{"compound": "Al5Bi2AsSb2", "space_group": "R3m", "method": "PET-OMAD-S (machine-learned potential)", "volume of the conventional unit cell (hexagonal axes, Z = 3) [Å³]": 866.1, "volume per atom [Å³]": 28.87}
{"compound": "Au4Sn", "space_group": "I4/m", "method": "SOGGA", "volume of the conventional unit cell (Z = 2) [Å³]": 177.7}
{"compound": "antifluorite dimagnesium carbide", "method": "PET-OMat-S (machine-learned potential)", "volume of the conventional unit cell [Å³]": 163.0, "number of formula units Z": 4, "volume per atom [Å³]": 13.58}
{"compound": "AlSb", "space_group": "F-43m", "method": "SevenNet-l3i5 (machine-learned potential)", "volume of the conventional unit cell [Å³]": 242.7, "number of formula units Z": 4}
{"compound": "Ta3W2Sb", "space_group": "Pmm2", "method": "r²SCAN+rVV10", "volume of the conventional unit cell (Z = 4) [Å³]": 417.6, "volume per atom [Å³]": 17.40}
{"compound": "Cu3AsS4", "space_group": "Pmn21", "method": "DFT-r2SCAN", "volume of the conventional unit cell [Å³]": 289.1, "number of formula units Z": 2, "volume per atom [Å³]": 18.07}
{"compound": "VRu3Ge2", "space_group": "P4/mmm", "method": "DFT-r2SCAN", "volume of the conventional unit cell (Z = 1) [Å³]": 81.22, "volume per atom [Å³]": 13.54}
{"compound": "Sn3ZnO4", "space_group": "Pm", "method": "DFT-PBEsol", "volume of the conventional unit cell (Z = 1) [Å³]": 149.9, "volume per atom [Å³]": 18.74}